Computed values

Formula & Symmetry & Functional & Remark & Result \\
\hline
Hf3Ta2Ga4 & P63/mcm & DFT (r2SCAN) & - & total magnetization per formula unit 0.00 Bohr magnetons \\
LiAgFeO$_{2}$ & C2/c & DFT (r2SCAN) & - & total magnetic moment 0.00 μB/formula unit \\
CuCd$_{2}$AlTe$_{4}$ & I-4 & r2SCAN+rVV10 & - & net magnetic moment 0.00 μB/formula unit \\
BiMnIn$_{2}$S$_{6}$ & P2$_{1}$/m & r2SCAN+rVV10 & - & net moment per formula unit 0.00 μB \\
Sc3Mg2Tc & P-3m1 & revTPSS & - & magnetic moment 0.00 μB/formula unit \\
AgCo$_{2}$Sn & Pmm2 & DFT (PBEsol) & another spin order may be lower & net moment per formula unit 2.24 μB \\
Mg$_{2}$MnF$_{6}$ & P4$_{2}$/mnm & DFT (r2SCAN) & the magnetic order is undecided & net magnetic moment 5.00 μB per formula unit \\
In$_{4}$Ga$_{3}$O$_{9}$(AsO$_{4}$) & R3 & r2SCAN+rVV10 & - & magnetic moment per formula unit 0.00 μB \\